First-principles data

[r2SCAN] niobium antimonide Nb5Sb4 (I4/m, No. 87): volume of the unit cell (18 atoms) = 386.3 Å³
[LDA] indium aluminum phosphide In2AlP3 (Cm, No. 8): volume of the unit cell (Z = 2) = 237.2 Å³
[r2SCAN] europium nickel germanide EuNiGe (P21/c, No. 14): volume of the unit cell (Z = 4) = 243.2 Å³
[r2SCAN+rVV10] Sr-Pd-Pt-Bi compound Sr2PdPtBi4 (Amm2, No. 38): volume of the unit cell = 468.2 Å³, number of formula units Z = 2, volume per atom = 29.26 Å³
[LDA] InAu3Se2 (Pmmm): volume of the unit cell (Z = 1) = 141.0 Å³
[PBEsol] neodymium zirconium oxide Nd2Zr2O7 (Fd-3m, No. 227): volume of the unit cell = 1191 Å³, number of formula units Z = 8, volume per atom = 13.53 Å³
[SG4] Au-Cu-Sn compound Au2CuSn (R3m, No. 160): volume of the unit cell (hexagonal axes) = 220.4 Å³, number of formula units Z = 3
[r2SCAN+U] cesium nickel tungsten oxide Cs2Ni2W3O12 (P213, No. 198): volume of the unit cell (76 atoms) = 1268 Å³
[GFN1-xTB (tight binding)] AlB5N6 (R32, No. 155): volume of the unit cell (hexagonal axes) = 368.8 Å³, number of atoms in the cell = 36
[r2SCAN] Nb-Fe-Al compound NbFe6Al6 (Immm, No. 71): volume of the unit cell (Z = 2) = 348.9 Å³
[MACE-MPA-0 (machine-learned potential)] Ni-Ga-Bi compound Ni2GaBi (Pmn21, No. 31): volume of the unit cell = 130.0 Å³, number of formula units Z = 2
[r2SCAN] α-ThSi2-type LaSi2: volume of the unit cell (12 atoms) = 263.0 Å³
[PBE+D3] Li(H2SeO3)(HSeO3) (Pc): volume of the unit cell = 259.0 Å³, number of formula units Z = 2, volume per atom = 10.79 Å³
[r2SCAN] palladium lead antimonide Pd3Pb2Sb (P63/mmc, No. 194): volume of the unit cell (12 atoms) = 259.4 Å³, volume per atom = 21.62 Å³
[r2SCAN] Ta-Co-In compound Ta2Co2In (P4/mbm, No. 127): volume of the unit cell = 153.2 Å³, number of atoms in the cell = 10
[PET-OMat-S+D3(BJ) (machine-learned potential)] Hg4SeTe3 (P-43m, No. 215): volume of the unit cell = 270.1 Å³, number of formula units Z = 1
[PBEsol] Ni-Al-Ga compound Ni9Al2Ga (P4/mmm, No. 123): volume of the unit cell = 131.1 Å³, number of formula units Z = 1
[SevenNet-l3i5 (machine-learned potential)] molybdenum tantalum silicide Mo2TaSi3 (Amm2, No. 38): volume of the unit cell (12 atoms) = 176.9 Å³
[PET-MAD-S 1.6 (machine-learned potential)] As2STi5 (Pbam, No. 55): volume of the unit cell = 249.2 Å³, number of formula units Z = 2
[PBE] LiGaOTe (P3m1): volume of the unit cell = 73.76 Å³, number of formula units Z = 1
[PBEsol] lithium calcium iodide Li2CaI4 (Cmmm, No. 65): volume of the unit cell (14 atoms) = 440.8 Å³
[PET-OMAD-S (machine-learned potential)] AuZnInSe3 (P1): volume of the unit cell (Z = 1) = 152.8 Å³
[PBEsol] Au-Pd-Co-Sn compound AuPd2CoSn2 (P3m1, No. 156): volume of the unit cell = 96.58 Å³, number of formula units Z = 1
[r2SCAN+D3] TiS3 (P21/m): volume of the unit cell (8 atoms) = 147.3 Å³, volume per atom = 18.41 Å³
[PBEsol] Mn-Ru-Ga compound Mn2RuGa3 (P4/mmm, No. 123) (remark: doubtful: it relaxed to a cell whose proportions differ from the given one's by over 8%): volume of the unit cell = 77.05 Å³, number of formula units Z = 1, volume per atom = 12.84 Å³
[r2SCAN] CaThH6 (R-3m): volume of the unit cell (hexagonal axes) = 236.9 Å³, number of formula units Z = 3
[r2SCAN] Co3HfIn3Ir3Lu2 (Imm2, No. 44) (remark: not the ground state): volume of the unit cell (24 atoms) = 404.2 Å³
[r2SCAN+D3] InZrSe2S (P-3m1): volume of the unit cell (Z = 2) = 258.5 Å³
[PBEsol] Au3S2Se2Ta (Cmm2, No. 35): volume of the unit cell = 416.9 Å³, number of formula units Z = 2
[HSE06+D3] chromium arsenide CrAs (Pnma, No. 62): volume of the unit cell (Z = 4) = 129.4 Å³
[PBE] MgO7S2 (C2, No. 5): volume of the unit cell (20 atoms) = 251.8 Å³, volume per atom = 12.59 Å³
[PBEsol] strontium thallium phosphide SrTl2P2 (P63/mmc, No. 194): volume of the unit cell (10 atoms) = 271.1 Å³